Ti2CrSe4 [C2/m]
functional: r2SCAN
worst-axis ρ_0λ: 153 ×10⁻¹⁶ Ω m²
transport spin polarization P_t: 91 %

AlGa2N2As [P3m1], at p = 6 GPa
functional: r2SCAN
frequency of the lowest Γ-point optical mode (negative values denote imaginary frequencies): 43.22 1/cm

TiAs2-type hafnium diantimonide
functional: r2SCAN
unscreened intraband plasma energy: 1.61 eV
lowest principal unscreened plasma frequency: 1.22 eV
ħω of the lowest plasmon: 17.20 eV
percentage of solar radiation absorbed by an opaque slab: 45 %
light transmittance τ_v of a 10 nm layer: 19 %
bandwidth of hyperbolic dispersion: 0.00 eV

Cs2TiNb6O18 [P-3m1]
functional: r2SCAN shifted to the HSE06 gap
absorption threshold for vertical transitions at α = 1 μm⁻¹: 4.37 eV
computed absorption onset energy minus bandgap: 0.29 eV
absorption threshold for vertical transitions at α = 10 μm⁻¹: 4.73 eV
linear absorption coefficient (direct transitions, 589 nm): 0.00 per μm
ideal solar conversion efficiency of a 0.5 micron thick PV cell without phonon-assisted absorption: 0.0 %

SrPtP2O8 [C2/c]
functional: r2SCAN
m_e* (DOS): 6.2 m₀
conduction-band effective DOS at 300 K: 3.9e+20 cm^-3
E_CB2 − E_CB1: 0.00 eV
m_h*: 3.6 m₀
hole density-of-states effective mass: 5.7 m₀
N_V (300 K): 3.4e+20 cm^-3

Y2CoSn4 [Amm2]
functional: r2SCAN
Drude plasma energy ħΩ_p: 2.92 eV
RMS Fermi velocity: 3.73 ×10⁵ m/s
ρ_0λ product: 23.1 ×10⁻¹⁶ Ω m²
plasma frequency along the direction where it is lowest: 1.95 eV
largest intraband plasma frequency: 3.39 eV
ρλ along the most favorable axis: 17.3 ×10⁻¹⁶ Ω m²

Al0.875Ga0.125Sb/In0.6875Ga0.3125As0.4375Sb0.5625 on GaSb(001)
functional: HSE06 + SOC
conduction band step from the first layer to the second layer: -1.057 eV
valence band step from the second layer to the first layer: -0.204 eV
computed energy gap of the first layer: 1.394 eV
computed energy gap of the second layer: 0.133 eV

(102) Ga2NiCo surface [P4/mmm]
functional: RPBE
adsorption energy of atomic carbon at the GGA-RPBE level: 2.431 eV
RPBE adsorption energy of CH3: 1.14 eV
RPBE-calculated ΔE_ads(C) − ΔE_ads(CH3): 1.29 eV